DFT results

| compound | space group | theory | result |
|---|---|---|---|
| WO2F2 | #63 | r2SCAN+rVV10 | mass per unit volume 6.78 g/cc; energy above the convex hull of competing phases -19 meV atom⁻¹; atomization energy per atom 5.81 eV per atom |
| PtRe2 | #194 | r²SCAN | magnetic moment 0.00 μB/atom |